[r2SCAN+rVV10 shifted to the HSE06 gap] monoclinic Ga2TeSeS [#9]: calculated onset above band gap = 0.06 eV, onset of direct absorption at 10 per μm = 3.10 eV, direct absorption at 589 nm = 0.00 per μm, efficiency of an ideal solar cell 0.5 μm thick by direct absorption = 13.2 %
[r2SCAN shifted to the HSE06 gap] rhombohedral LuTlS2 [#166]: calculated onset above band gap = 1.51 eV, onset of direct absorption at 10 per μm = 3.79 eV, direct absorption at 589 nm = 0.00 per μm, efficiency of an ideal solar cell 0.5 μm thick by direct absorption = 1.2 %
[r2SCAN shifted to the HSE06 gap] tetragonal Pu3AcK4O12 [#139]: calculated onset above band gap = 0.48 eV, onset of direct absorption at 10 per μm = 2.72 eV, direct absorption at 589 nm = 0.00 per μm, efficiency of an ideal solar cell 0.5 μm thick by direct absorption = 8.2 %
[r2SCAN+U shifted to the HSE06 gap] triclinic Ag3MnP2O8 [#2]: calculated onset above band gap = 0.05 eV, onset of direct absorption at 10 per μm = 2.91 eV, direct absorption at 589 nm = 0.00 per μm, efficiency of an ideal solar cell 0.5 μm thick by direct absorption = 8.0 %
[r2SCAN shifted to the HSE06 gap] monoclinic Ag2SiF8 [#12]: calculated onset above band gap = 0.15 eV, onset of direct absorption at 10 per μm = 2.78 eV, direct absorption at 589 nm = 0.00 per μm, efficiency of an ideal solar cell 0.5 μm thick by direct absorption = 8.2 %
[r2SCAN shifted to the HSE06 gap] tetragonal Bi2YbO4Cl [#123]: calculated onset above band gap = 0.94 eV, onset of direct absorption at 10 per μm = 4.85 eV, direct absorption at 589 nm = 0.00 per μm, efficiency of an ideal solar cell 0.5 μm thick by direct absorption = 2.1 %
[r2SCAN+rVV10 shifted to the HSE06 gap] Rb2CuP [Cmcm]: calculated onset above band gap = 0.51 eV, onset of direct absorption at 10 per μm = 2.70 eV, direct absorption at 589 nm = 0.61 per μm, efficiency of an ideal solar cell 0.5 μm thick by direct absorption = 16.8 %
[r2SCAN+U shifted to the HSE06 gap] rhombohedral VFeF6 [#148]: calculated onset above band gap = 0.17 eV, onset of direct absorption at 10 per μm = 2.77 eV, direct absorption at 589 nm = 0.00 per μm, efficiency of an ideal solar cell 0.5 μm thick by direct absorption = 7.5 %